Crystal; Symmetry; Case; Method; First-shell Mo bond distance (max.) [Å]; Average lateral strain [%]
Mo1 S1 Te1; #8; -3% [010] uniaxial strain; r²SCAN+D3(BJ); 2.736; 0.628